First-principles data

| Formula | Space group | measured | Theory | Result |
|---|---|---|---|---|
| GaMg2CuSe4 | I-42m | - | Boltzmann equation in r²SCAN | fractional contribution of intermode tunnelling to κ_ph at T = 300 K from the phonon Boltzmann equation in r2SCAN 2.00 %; max-to-min anisotropy ratio of the phonon thermal conductivity at 300 K from r²SCAN BTE calculations 1.09; lattice thermal conductivity along the least conductive direction at 300 K (BTE, r2SCAN) 5.52 W/(m K); average relative linewidth ⟨Γ/ω⟩ at 300 K from the r2SCAN phonon Boltzmann equation 1.60 %; average lattice thermal conductivity at 300 K from the Boltzmann transport equation with r2SCAN 5.84 W/(m K); average lattice thermal conductivity at 300 K for a grain size of 20 nm (r2SCAN) 1.64 W/(m K) |
| Ga2Te5 | P2_1/c | - | Boltzmann equation in r²SCAN+rVV10 | fractional contribution of intermode tunnelling to κ_ph at T = 300 K from the phonon Boltzmann equation in r2SCAN 5.01 %; max-to-min anisotropy ratio of the phonon thermal conductivity at 300 K from r²SCAN BTE calculations 3.10; lattice thermal conductivity along the least conductive direction at 300 K (BTE, r2SCAN) 0.95 W/(m K); average relative linewidth ⟨Γ/ω⟩ at 300 K from the r2SCAN phonon Boltzmann equation 1.63 %; average lattice thermal conductivity at 300 K from the Boltzmann transport equation with r2SCAN 2.06 W/(m K) |
| AgGdTe2 | P-42_1m | - | Boltzmann equation in r²SCAN | fractional contribution of intermode tunnelling to κ_ph at T = 300 K from the phonon Boltzmann equation in r2SCAN 15.77 %; mean relative phonon linewidth at 300 K (r2SCAN) 6.0 % |
| Ga2Ag2Se3S | C2 | - | Boltzmann equation in r²SCAN | fractional contribution of intermode tunnelling to κ_ph at T = 300 K from the phonon Boltzmann equation in r2SCAN 24.90 %; max-to-min anisotropy ratio of the phonon thermal conductivity at 300 K from r²SCAN BTE calculations 1.22; lattice thermal conductivity along the least conductive direction at 300 K (BTE, r2SCAN) 0.45 W/(m K); average relative linewidth ⟨Γ/ω⟩ at 300 K from the r2SCAN phonon Boltzmann equation 5.13 %; average lattice thermal conductivity at 300 K from the Boltzmann transport equation with r2SCAN 0.51 W/(m K) |
| TlBS2 | R-3m | - | Boltzmann equation in r²SCAN+rVV10 | fractional contribution of intermode tunnelling to κ_ph at T = 300 K from the phonon Boltzmann equation in r2SCAN 23.00 %; max-to-min anisotropy ratio of the phonon thermal conductivity at 300 K from r²SCAN BTE calculations 2.93; lattice thermal conductivity along the least conductive direction at 300 K (BTE, r2SCAN) 0.46 W/(m K); average relative linewidth ⟨Γ/ω⟩ at 300 K from the r2SCAN phonon Boltzmann equation 2.70 %; average lattice thermal conductivity at 300 K (r2SCAN+rVV10) 1 W/(m K) |
| monticellite (MgCaSiO4) | Pnma | thermal conductivity 3.19 W/(m K) (monticellite, 298 K) | Boltzmann equation in r²SCAN | fractional contribution of intermode tunnelling to κ_ph at T = 300 K from the phonon Boltzmann equation in r2SCAN 6.26 %; max-to-min anisotropy ratio of the phonon thermal conductivity at 300 K from r²SCAN BTE calculations 1.53; lattice thermal conductivity along the least conductive direction at 300 K (BTE, r2SCAN) 5.08 W/(m K); average relative linewidth ⟨Γ/ω⟩ at 300 K from the r2SCAN phonon Boltzmann equation 1.54 %; average lattice thermal conductivity at 300 K from the Boltzmann transport equation with r2SCAN 6.83 W/(m K) |
| CdMg2O3 | P-3m1 | - | Boltzmann equation in r²SCAN | fractional contribution of intermode tunnelling to κ_ph at T = 300 K from the phonon Boltzmann equation in r2SCAN 3.72 %; max-to-min anisotropy ratio of the phonon thermal conductivity at 300 K from r²SCAN BTE calculations 1.46; r2SCAN phonon thermal conductivity κ_ph in the direction of poorest heat conduction at 300 K 8.01 W/(m K); average relative linewidth ⟨Γ/ω⟩ at 300 K from the r2SCAN phonon Boltzmann equation 1.87 %; average lattice thermal conductivity at 300 K from the Boltzmann transport equation with r2SCAN 10.45 W/(m K) |
| RuGaO4 | P2_1/c | - | Boltzmann equation in r²SCAN | fractional contribution of intermode tunnelling to κ_ph at T = 300 K from the phonon Boltzmann equation in r2SCAN 2.55 %; average relative linewidth ⟨Γ/ω⟩ at 300 K from the r2SCAN phonon Boltzmann equation 1.63 % |
| MgZr4O9 | C2/m | - | Boltzmann equation in r²SCAN | fractional contribution of intermode tunnelling to κ_ph at T = 300 K from the phonon Boltzmann equation in r2SCAN 12.26 %; average relative linewidth ⟨Γ/ω⟩ at 300 K from the r2SCAN phonon Boltzmann equation 2.53 %; average lattice thermal conductivity at 300 K from the Boltzmann transport equation with r2SCAN 6.49 W/(m K); average lattice thermal conductivity at 300 K for a grain size of 20 nm (r2SCAN) 3.46 W/(m K) |
| patronite VS4 | C2/c | - | Boltzmann equation in r²SCAN+rVV10 | fractional contribution of intermode tunnelling to κ_ph at T = 300 K from the phonon Boltzmann equation in r2SCAN 3.00 %; average relative linewidth ⟨Γ/ω⟩ at 300 K from the r2SCAN phonon Boltzmann equation 1.10 % |
| Ga4Ba3O9 | P-1 | - | Boltzmann equation in r²SCAN | fractional contribution of intermode tunnelling to κ_ph at T = 300 K from the phonon Boltzmann equation in r2SCAN 24.46 %; max-to-min anisotropy ratio of the phonon thermal conductivity at 300 K from r²SCAN BTE calculations 1.25; lattice thermal conductivity along the least conductive direction at 300 K (BTE, r2SCAN) 1.38 W/(m K); average relative linewidth ⟨Γ/ω⟩ at 300 K from the r2SCAN phonon Boltzmann equation 3.10 %; mean phonon thermal conductivity at 300 K calculated with the r2SCAN functional 1.51 W/(m K) |
| gahnite (Al2ZnO4) | - | thermal conductivity 27.3 W/(m K) (ceramic, 97.0% dense, xenon flash) | Boltzmann equation in r²SCAN | fractional contribution of intermode tunnelling to κ_ph at T = 300 K from the phonon Boltzmann equation in r2SCAN 3.33 %; max-to-min anisotropy ratio of the phonon thermal conductivity at 300 K from r²SCAN BTE calculations 1.00; lattice thermal conductivity along the least conductive direction at 300 K (BTE, r2SCAN) 29.10 W/(m K); average relative linewidth ⟨Γ/ω⟩ at 300 K from the r2SCAN phonon Boltzmann equation 0.79 %; average lattice thermal conductivity at 300 K from the Boltzmann transport equation with r2SCAN 29.10 W/(m K); average lattice thermal conductivity at 300 K for a grain size of 20 nm (r2SCAN) 8.3 W/(m K) |
| CdAg2SiTe3S | Cm | - | Boltzmann equation in r²SCAN+rVV10 | fractional contribution of intermode tunnelling to κ_ph at T = 300 K from the phonon Boltzmann equation in r2SCAN 18.22 %; max-to-min anisotropy ratio of the phonon thermal conductivity at 300 K from r²SCAN BTE calculations 1.33; lattice thermal conductivity along the least conductive direction at 300 K (BTE, r2SCAN) 0.49 W/(m K); average relative linewidth ⟨Γ/ω⟩ at 300 K from the r2SCAN phonon Boltzmann equation 5.98 %; average lattice thermal conductivity at 300 K from the Boltzmann transport equation with r2SCAN 0.57 W/(m K) |
| ScCoTe | F-43m | - | Boltzmann equation in r²SCAN | fractional contribution of intermode tunnelling to κ_ph at T = 300 K from the phonon Boltzmann equation in r2SCAN 0.40 %; max-to-min anisotropy ratio of the phonon thermal conductivity at 300 K from r²SCAN BTE calculations 1.00; lattice thermal conductivity along the least conductive direction at 300 K (BTE, r2SCAN) 15.01 W/(m K); average relative linewidth ⟨Γ/ω⟩ at 300 K from the r2SCAN phonon Boltzmann equation 0.44 %; average lattice thermal conductivity at 300 K from the Boltzmann transport equation with r2SCAN 15.01 W/(m K) |
| Th2N2Se | P-3m1 | - | Boltzmann equation in r²SCAN | fractional contribution of intermode tunnelling to κ_ph at T = 300 K from the phonon Boltzmann equation in r2SCAN 0.39 %; κ_L,max/κ_L,min (r2SCAN, 300 K) 2.4; r2SCAN phonon thermal conductivity κ_ph in the direction of poorest heat conduction at 300 K 7.95 W/(m K); mean relative phonon linewidth at 300 K (r2SCAN) 0.7 %; average lattice thermal conductivity at 300 K from the Boltzmann transport equation with r2SCAN 15.36 W/(m K) |
| Ba2YGaTe5 | Cmc21 | - | Boltzmann equation in r²SCAN | fractional contribution of intermode tunnelling to κ_ph at T = 300 K from the phonon Boltzmann equation in r2SCAN 8.65 %; max-to-min anisotropy ratio of the phonon thermal conductivity at 300 K from r²SCAN BTE calculations 4.38; lattice thermal conductivity along the least conductive direction at 300 K (BTE, r2SCAN) 0.51 W/(m K); mean relative phonon linewidth at 300 K (r2SCAN) 1.8 %; mean phonon thermal conductivity at 300 K calculated with the r2SCAN functional 1.17 W/(m K) |
| lisiguangite (PtCuBiS3) | - | - | Boltzmann equation in r²SCAN+rVV10 | fractional contribution of intermode tunnelling to κ_ph at T = 300 K from the phonon Boltzmann equation in r2SCAN 3.83 %; max-to-min anisotropy ratio of the phonon thermal conductivity at 300 K from r²SCAN BTE calculations 1.54; lattice thermal conductivity along the least conductive direction at 300 K (BTE, r2SCAN) 2.31 W/(m K); average relative linewidth ⟨Γ/ω⟩ at 300 K from the r2SCAN phonon Boltzmann equation 1.15 %; average lattice thermal conductivity at 300 K (r2SCAN+rVV10) 2.87 W/(m K) |
| In3AsTe3 | Cm | - | Boltzmann equation in r²SCAN | fractional contribution of intermode tunnelling to κ_ph at T = 300 K from the phonon Boltzmann equation in r2SCAN 1.82 %; average relative linewidth ⟨Γ/ω⟩ at 300 K from the r2SCAN phonon Boltzmann equation 1.50 % |
| Cu3Ga3SiSe8 | P-4 | - | Boltzmann equation in r²SCAN | fractional contribution of intermode tunnelling to κ_ph at T = 300 K from the phonon Boltzmann equation in r2SCAN 2.07 %; κ_L,max/κ_L,min (r2SCAN, 300 K) 1.12; r2SCAN phonon thermal conductivity κ_ph in the direction of poorest heat conduction at 300 K 5.59 W/(m K); mean relative phonon linewidth at 300 K (r2SCAN) 1.5 %; average lattice thermal conductivity at 300 K from the Boltzmann transport equation with r2SCAN 5.80 W/(m K) |
| GdBaCl5 | C2/c | - | Boltzmann equation in r²SCAN+rVV10 | fractional contribution of intermode tunnelling to κ_ph at T = 300 K from the phonon Boltzmann equation in r2SCAN 27.88 %; average relative linewidth ⟨Γ/ω⟩ at 300 K from the r2SCAN phonon Boltzmann equation 5.27 % |
| Al5O6(BO3) | Cmc21 | thermal conductivity 4.96 W/(m K) (ceramic, 298 K, 99% dense) | Boltzmann equation in r²SCAN | fractional contribution of intermode tunnelling to κ_ph at T = 300 K from the phonon Boltzmann equation in r2SCAN 7.64 %; max-to-min anisotropy ratio of the phonon thermal conductivity at 300 K from r²SCAN BTE calculations 1.69; lattice thermal conductivity along the least conductive direction at 300 K (BTE, r2SCAN) 6.85 W/(m K); average relative linewidth ⟨Γ/ω⟩ at 300 K from the r2SCAN phonon Boltzmann equation 1.15 %; mean phonon thermal conductivity at 300 K calculated with the r2SCAN functional 9.24 W/(m K) |
| Zr2LiN3 | Cmcm | - | Boltzmann equation in r²SCAN | fractional contribution of intermode tunnelling to κ_ph at T = 300 K from the phonon Boltzmann equation in r2SCAN 2.59 %; max-to-min anisotropy ratio of the phonon thermal conductivity at 300 K from r²SCAN BTE calculations 2.10; lattice thermal conductivity along the least conductive direction at 300 K (BTE, r2SCAN) 10.12 W/(m K); average relative linewidth ⟨Γ/ω⟩ at 300 K from the r2SCAN phonon Boltzmann equation 1.74 %; average lattice thermal conductivity at 300 K from the Boltzmann transport equation with r2SCAN 13.97 W/(m K) |
| Y2GeO5 | C2/c | - | Boltzmann equation in r²SCAN | fractional contribution of intermode tunnelling to κ_ph at T = 300 K from the phonon Boltzmann equation in r2SCAN 16.62 %; max-to-min anisotropy ratio of the phonon thermal conductivity at 300 K from r²SCAN BTE calculations 1.12; lattice thermal conductivity along the least conductive direction at 300 K (BTE, r2SCAN) 3.02 W/(m K); average relative linewidth ⟨Γ/ω⟩ at 300 K from the r2SCAN phonon Boltzmann equation 2.17 %; mean phonon thermal conductivity at 300 K calculated with the r2SCAN functional 3.23 W/(m K) |
| Sn3ZrO8 | P2 | - | Boltzmann equation in r²SCAN | fractional contribution of intermode tunnelling to κ_ph at T = 300 K from the phonon Boltzmann equation in r2SCAN 2.00 %; max-to-min anisotropy ratio of the phonon thermal conductivity at 300 K from r²SCAN BTE calculations 1.31; lattice thermal conductivity along the least conductive direction at 300 K (BTE, r2SCAN) 13.35 W/(m K); average relative linewidth ⟨Γ/ω⟩ at 300 K from the r2SCAN phonon Boltzmann equation 1.00 %; mean phonon thermal conductivity at 300 K calculated with the r2SCAN functional 15.7 W/(m K) |